Q: What does r2SCAN+D3(BJ) give for the (001) surface of BaSO4 (Pnma) (10.7 Å film)?
A: The surface formation energy is 0.5 J/m².

Q: What does r2SCAN+SOC give for the (11-20) surface of HfNbCSn (P63mc) (8.1 Å film) (remark: doubtful: it includes the strain energy of another functional's geometry)?
A: The surface formation energy is 2.0 J/m².

Q: What does PBEsol give for the (111) surface of SrTl3 (Pm-3m) (14.1 Å film)?
A: The surface formation energy is 0.5 J/m².

Q: What does SevenNet-l3i5 (machine-learned potential) give for Ti$_6$Sn$_2$O (111) (Fm-3m, #225) (14.3-Å-thick slab)?
A: The surface formation energy is 1.2 J/m².

Q: What does r2SCAN give for α-tellurium dioxide (101) (P4$_1$2$_1$2, #92)?
A: The surface formation energy is 0.4 J/m².

Q: What does PET-OMat-S (machine-learned potential) give for the (10-10) surface of Ti2Al (P-62m) (17.3 Å film)?
A: The surface formation energy is 1.7 J/m².

Task: estimate the r2SCAN result for the (010) surface of AgGaO2 (Pna21) (14.2 Å film).
Answer: surface formation energy 1.2 J/m²

Task: estimate the r2SCAN result for LaNi$_2$ (10-11) (P6$_3$/mmc, #194) (without spin polarization).
Answer: surface formation energy 1.0 J/m²

Task: estimate the r2SCAN result for β-hafnium molybdate (22-1) (remark: perhaps lowered by a distortion).
Answer: surface formation energy 0.7 J/m²

Q: What does r2SCAN+rVV10 give for MgCd$_3$Sb$_8$ (131) (C222, #21)?
A: The surface formation energy is 0.5 J/m².

Q: What does r2SCAN give for YAuSi (10-10) (P6$_3$/mmc, #194) (top layer Au (out of AuSi), then Si (out of AuSi) and 2 Y)?
A: The surface formation energy is 1.5 J/m².

Q: What does r2SCAN give for ScFe$_6$Ga$_6$ (001) (Immm, #71)?
A: The surface formation energy is 1.7 J/m².